Within harmonic phonons (r2SCAN+U, with PBEsol+U's Born charges), Li6AlCrO4F4 (space group P2/c) is found to have a vibrational entropy at 298 K by r2SCAN+U of 242 J/(mol K), a lowest phonon among the waves that double the cell (negative if imaginary) by r2SCAN+U of 60 cm⁻¹, a ratio of the lowest phonon gap's upper edge to its lower (1 if there is no gap) by r2SCAN+U of 1, a highest phonon at Γ without the LO shift by r2SCAN+U of 732 cm⁻¹, a most imaginary phonon (negative, or 0 if there is none) by r2SCAN+U of 0 cm⁻¹ and a lowest optical phonon at Γ (negative if imaginary) by r2SCAN+U of 116 cm⁻¹.
Within harmonic phonons (r2SCAN+U, with PBE+U's Born charges), Na2MnTeO6 (space group R3) is found to have a vibrational entropy at 298 K by r2SCAN+U of 175 J/(mol K), a lowest phonon among the waves that double the cell (negative if imaginary) by r2SCAN+U of 56 cm⁻¹, a ratio of the lowest phonon gap's upper edge to its lower (1 if there is no gap) by r2SCAN+U of 1.02, a highest phonon at Γ without the LO shift by r2SCAN+U of 689 cm⁻¹, a most imaginary phonon (negative, or 0 if there is none) by r2SCAN+U of 0 cm⁻¹ and a lowest optical phonon at Γ (negative if imaginary) by r2SCAN+U of 191 cm⁻¹.